Calculated properties

| Formula | Space group | System | experiment | Method | Remark | Result |
|---|---|---|---|---|---|---|
| NaPb2GdTe4 | I4/mmm | - | - | DFT-r2SCAN | - | atomic volume 33.6 Å^3/atom |
| monoclinic GeAs | - | - | - | r2SCAN+D4 | - | heat of formation -0.06 eV atom⁻¹ |
| Fe3Si | Pm-3m, #221 | - | Fe3Si (Fm-3m): band gap 0 eV (metallic, no gap) | DFT-PBE | - | theoretical energy band gap 0.00 eV |
| HfSiO4 | I41/amd | (100) surface | - | r2SCAN+rVV10 | - | surface energy γ 1.37 J m⁻² |
| PdPo | P63/mmc, #194 | - | - | DFT-r2SCAN | - | calculated density 11.15 g/cm³; energy above the lowest-energy combination of other phases -26 meV atom⁻¹; E_coh per atom 3.41 eV atom⁻¹; DOS at EF 0.48 per eV per atom |
| CuInSi2SbAs3 | P1, #1 | - | - | DFT-r2SCAN | - | magnetic moment per atom 0.00 μB/atom |
| CsZnPdF5 | Imma, #74 | - | - | r2SCAN+rVV10 | - | calculated density 5.22 g/cm³; energy above the lowest-energy combination of other phases 11 meV atom⁻¹; E_coh per atom 3.76 eV atom⁻¹ |
| RbSrBr3 | Pnma, #62 | - | - | r2SCAN+rVV10 | - | atomic volume 37.5 Å^3/atom |
| CaCo5 | P6/mmm, #191 | - | - | DFT-PBE | - | heat of formation 0.09 eV atom⁻¹ |
| L11 PtCu | R-3m, #166 | +4.5% uniaxial strain along [0001], other dimensions held | - | SevenNet-0 (machine-learned potential) | - | lowest optical-branch frequency at the BZ center (negative for an imaginary mode) 77.90 cm^-1 |
| Ba11Te3Se6F4 | R-3m, #166 | - | - | r2SCAN+rVV10 | - | heat of formation -2.75 eV atom⁻¹ |
| RbScHf2O6 | P-3m1 | - | - | DFT-HSE06 | - | theoretical energy band gap 5.30 eV |
| rock-salt CaS | - | at 4 GPa | - | DFT (LDA) | - | mean high-frequency relative permittivity 5.584; zero-frequency electronic refractive index (directional average) 2.363; optical birefringence (extraordinary minus ordinary) 0.000 |
| ScTaO4 | I-4m2, #119 | on the lattice of YTaO4 | - | DFT-PBEsol | - | harmonic average of the effective mass of holes over crystal directions 4.343 m0 |
| Ge2Si | P3m1, #156 | neutral Si-on-Ge antisite defect (site 3 of 8), 36-atom cell, Si-rich | - | DFT (LDA) | doubtful: it includes the strain energy of another functional's geometry | ΔEf 0.18 eV |
| SiI2 | Pnma, #62 | - | - | DFT-r2SCAN | - | theoretical EP at the smallest direct gap 0.51 eV |